Simulation summary

NaNbO3 (R3c)
functional: r2SCAN+U
E_f: -2.8 eV per atom
experimental value: NaNbO3 (Pbcm): formation enthalpy = -1315.9 kJ/mol (298 K)

wurtzite BeO
functional: PW91
hole effective mass (harmonic mean over directions): 1.050 m_e

ordered Sn0.5Ge0.5Bi2Te4 (Cm), sheet, 1 layer
functional: PET-OMat-S+D3(BJ) (machine-learned potential)
cleaving energy: 0.5 J/m^2

Ta2WN3 (P-62m)
functional: DFT-PBEsol
remark: without LO-TO splitting
highest phonon wavenumber at q = 0 (without LO–TO splitting): 675 cm⁻¹

CH4 adsorbate at the calcium center in the (001) surface of MgO
functional: VASP (PBE-D3)
E_bind: 0.153 eV

Sr2HfO4 (Pbca)
functional: DD-r2SCANH with spin-orbit coupling
Eg^dir − Eg (DD-r2SCANH): 0.04 eV

TaGaB4 (Pmmm)
functional: DFT-PBE
lowest optical phonon frequency at Γ (imaginary shown as negative): 28.88 cm⁻¹

LiEuSb (P-6m2)
functional: r2SCAN+rVV10
maximum local magnetic moment: 6.89 μB
saturation magnetic polarisation Js: 1.02 T
absolute value of the spin polarization at EF: 100 %
ferromagnetic stabilization energy relative to the lowest competing magnetic order: 9 meV per magnetic atom

Li2TeO3 (Cmc21)
functional: r2SCAN+rVV10
magnetic moment: 0.0 μB/atom

Cs2MnCrCl6 (I4/mmm)
functional: r2SCAN+U+rVV10
calculated minimum direct band gap: 1.39 eV

Li2Ga2O(BO3)2 (C2/c)
functional: DFT-HSE06
calculated band gap: 5.9 eV

CuAlS2 (P3m1)
functional: r2SCAN+rVV10
mass per unit volume: 3.95 g/cm^3
E_coh: 4.35 eV per atom
experimental value: CuAlS2 (chalcopyrite, I-42d): density = 3.47 g/cm³

LaRh3ZnSi (P-6m2)
functional: DFT-PBEsol
calculated band gap: 0.0 eV

Ca2Rh2H5 (P4/mmm)
functional: r2SCAN with the coupling to phonons
electronic specific heat coefficient γ calculated with r2SCAN: 4.99 mJ/(mol K²)

WSSe (P3m1), sheet, 4 layers
functional: PBE+D3(BJ)
cleaving energy: 0.6 J/m^2

hexagonal close-packed Na
functional: DFT-PBE
DOS within ~0.2 eV of EF: 0.463 states/eV per atom
⟨vF⟩: 10.64 10⁵ m/s

body-centered cubic K, at 2 GPa
functional: PBE+D3(BJ)
DOS within ~0.2 eV of EF: 0.679 states/eV per atom
⟨vF⟩: 8.126 10⁵ m/s
ħω_p (directional average): 4.674 eV
directionally averaged resistivity–mean free path product: 17.82 10⁻¹⁶ Ω m²
experimental value: K (bcc, Im-3m) at ambient pressure: plasma energy = 3.72 eV (optical)

Li5PS (P4/mmm)
functional: r2SCAN+rVV10
mass per unit volume: 1.65 g/cm^3
E_compound − E_competing phases: 48 meV atom⁻¹
E_coh: 3.16 eV per atom

hexagonal diamond Si (P63/mmc), +1.5% uniaxial strain along [11-20], other dimensions held
functional: DFT-PBEsol
elastic strain energy: 2.542 meV atom⁻¹
uniaxial stress σ (positive in tension): 2.689 GPa

TiAlN2 (P-4m2)
functional: MACE-MPA-0 (machine-learned potential)
remark: without LO-TO splitting
highest phonon wavenumber at q = 0 (without LO–TO splitting): 598 cm⁻¹

Li2PtF (P63/mmc)
functional: r2SCAN+rVV10
magnetic moment: 0.0 μB/atom

Pt8Pb (I4/mmm)
functional: DFT-r2SCAN
E_f: 0.0 eV per atom

ErGaO3 (P63cm), temperature: 300
functional: DFT-r2SCAN
lattice thermal conductivity along the most conductive direction at 300 K (BTE, r2SCAN): 16.35 W m-1 K-1
isotopically pure average lattice thermal conductivity at 300 K (r2SCAN, BTE): 14.54 W m-1 K-1
4ph scattering rate Γ_4ph normalised by the total rate for heat-carrying modes at 300 K (BTE with r2SCAN force constants): 4 %
mean free path above which phonons carry half of the heat at 300 K (Boltzmann transport, r²SCAN): 145.1 nm

KGeBr3 (Cmcm)
functional: r2SCAN+rVV10
mass per unit volume: 3.94 g/cm^3
E_compound − E_competing phases: 17 meV atom⁻¹
E_coh: 3.03 eV per atom

Li2NiPtO4 (P2/m)
functional: DFT-HSE06
E_f: -1.4 eV per atom

HfMoB4 (P6/mmm)
functional: DFT-r2SCAN
mass per unit volume: 9.47 g/cm^3
E_compound − E_competing phases: 99 meV atom⁻¹
electronic density of states at the Fermi level N(EF): 0.35 per eV per atom

+1.5%-strained surface of NC–Si–O–Si–Cl dimers
functional: DFT-PBE
combined strain and steric hindrance energy: 0.46 eV per dimer

Ti3Mo2 (I4/mmm)
functional: DFT-r2SCAN
mass per unit volume: 6.88 g/cm^3
E_coh: 5.09 eV per atom
electronic density of states at the Fermi level N(EF): 1.42 per eV per atom

NaEuPO4 (P-3m1)
functional: DFT-r2SCAN
E_f: -2.8 eV per atom

BaSr4Au2O8 (I4/mmm)
functional: r2SCAN, averaged at 300 K
avg. mh*: 1.70 m_e

TlCu3Se2 (C2/m)
functional: r2SCAN+rVV10
mass per unit volume: 7.99 g/cm^3
E_compound − E_competing phases: 24 meV atom⁻¹
E_coh: 3.59 eV per atom

(NF3)(BrF5) (Cm)
functional: r2SCAN+D4
E_f: -0.8 eV per atom